Simulation summary

Formula, Symmetry, System, Method, Remark, Result
orthorhombic RhNa2F5, "Cmcm, #63", -, DFT (r2SCAN), -, electron m* (∥ a) 0.27 m0; me* along c 21 m0
cubic SnAgPtRh, "F-43m, #216", -, hybrid DFT (HSE06), -, calculated bandgap energy 0.00 eV
MnCoNiSb, F-43m, -, DFT (r2SCAN), -, Mn 3d projected DOS at the Fermi level (states/eV per Mn atom) 0.30; Co 3d projected DOS at the Fermi level (states/eV per Co atom) 0.68; Ni 3d projected DOS at the Fermi level (states/eV per Ni atom) 0.74; Sb 5s projected DOS at the Fermi level (states/eV per Sb atom) 0.062; Sb 5p projected DOS at the Fermi level (states/eV per Sb atom) 0.25
RuSe2, C2/m, -, r2SCAN+rVV10, -, monolayer thickness t (top to bottom atomic plane) 3.31 Å; bulk layer spacing d 6.04 Å; closest interlayer contact distance 3.59 Å
AlGaN2(10-10)/RhPb2 interface, -, -, r2SCAN with HSE06 band edges, this method failed its lab check, n-SBH 2.22 eV; p-SBH 1.96 eV
CsCl-type InRh, "Pm-3m, #221", -, WC, -, electronic DOS in a window of about ±0.2 eV centered on the Fermi energy 0.630 states/eV per atom; mean Fermi velocity ⟨vF⟩ 3.941 10⁵ m/s
triclinic C20H24Mo2N2O8, "P-1, #2", -, r2SCAN+rVV10, -, Pugh ratio (K/G) 1.94; longitudinal sound velocity vL 3.46 km/s; transverse sound velocity 1.91 km/s; average speed of sound 2.13 km/s; T_Debye 299 K; minimum lattice thermal conductivity 0.90 W/(m K)
wolframite-type TaScO4, "P2/c, #13", "ε_[010] = +2.4%, uniaxial", M06-HF, -, calculated Eg^dir 12.72 eV